Calculations on an interstitial copper atom (Cu_i) in a-ZrO2 (arithmetic mean over sites) with HSE06 hybrid DFT (remark: this method missed its lab check; a learned potential made the glass) yield a vertical level position in the gap measured from E_V, charge change +3 to +2 of 1.99 eV, a vertical trap depth below the conduction band edge for q = +3 → +2 of 3.22 eV, a vertical level position in the gap measured from E_V, charge change +2 to +1 of 3.77 eV, a vertical trap depth below the conduction band edge for q = +2 → +1 of 1.44 eV, a vertical level position in the gap measured from E_V, charge change +1 to +2 of 0.71 eV and a vertical trap depth below the conduction band edge for q = +1 → +2 of 4.50 eV. With PET-OMAD-S (machine-learned potential), we obtain for Pb2Si3 (space group R-3m, rhombohedral) a stiffness matrix element C44 of 19.08 GPa, a Poisson's ratio ν_H in the Hill approximation of 0.297, a longitudinal wave speed c_L in a polycrystal of 3.710 km/s, a polycrystalline transverse sound velocity of 1.993 km/s and a Debye characteristic temperature from elastic data of 219.8 K. With r2SCAN meta-GGA, we obtain for a dilute Cu impurity in L21 SnPd2Y (remark: it replaces Y; with a chemical potential of -1.8 eV for the replaced atom) a solution enthalpy referenced to the pure solute element of 0.39 eV. Calculations on CrB-type scandium monosilicide (+2% (100) biaxial strain) with r2SCAN meta-GGA yield an average volume per atom of 19 Å^3/atom. With r2SCAN meta-GGA, we obtain for Sn2MnNa2S6 (space group C2/m, monoclinic) an E_above_hull of 0.0 meV/atom, a cohesion energy of 3.60 eV per atom, a ρ_calc of 3.62 g/cm^3 and a formation energy per atom including spin-orbit coupling of -0.904 eV per atom. With r2SCAN meta-GGA, we obtain for In3PtPdSc3 (space group P-6, hexagonal) an average volume per atom of 20 Å^3/atom. Calculations on Sr2MnMoO6 (space group P21/c) with r²SCAN+U yield a Weiss temperature θ_W of -87 K. Calculations on Y3PtAg2In3 (space group P-62m) with r2SCAN meta-GGA yield an In 5s electron count per atom (filled states) of 1.2, an occupied In 5s band center relative to the Fermi level of -5.86 eV, an In 5p electron count per atom (filled states) of 2.4 and an occupied In 5p band center relative to the Fermi level of -2.44 eV. Calculations on the hydrogen-fluorine pair (H_i–F_O) in alpha-quartz silicon(IV) oxide with HSE06 hybrid DFT yield a metastable double donor level (2+/+) above E_v of 4.77 eV, a metastable double donor level (2+/+) below E_c of 3.01 eV, a metastable donor level (+/0) above E_v of 1.18 eV, a metastable donor level (+/0) below E_c of 6.61 eV, a metastable double acceptor level (-/2-) above E_v of 6.31 eV and a metastable double acceptor level (-/2-) below E_c of 1.47 eV. Calculations on Ir3FeY2P4 (space group P-4m2, tetragonal) with r2SCAN meta-GGA yield a shortest Ir–P distance of 2.33 Å, a shortest Fe–P distance of 2.40 Å and a shortest Y–P distance of 3.05 Å. Calculations on Zn6Y2Ba (space group P6/mmm, hexagonal) with r2SCAN meta-GGA yield a free-carrier plasma energy without interband screening of 4.22 eV, a smallest principal value of unscreened ħω_p of 3.91 eV, a first (lowest) plasmon energy of 11.74 eV, a plasmonic quality factor −ε_1/ε_2 at 633 nm of 0.69, an α_s (opaque sample) of 36 % and a luminous transmittance T_lum for a 10 nm thin film of 42 %. Calculations on CdZn5S4Se2 (space group P3m1) (+2.25% shear strain between [0001] and [11-20]) with HSE06 hybrid DFT yield a theoretical band gap of 2.5 eV.